r2SCAN gives LaRh₅P₃ (space group Cmcm) an E_above_hull of 76 meV per atom, an energy of cohesion of 5.57 eV atom⁻¹, a DOS(EF) of 0.45 per eV per atom, a Sommerfeld parameter γ from the bare DOS at EF of 9.54 mJ/(mol K²) and a calculated density of 8.69 g/cc.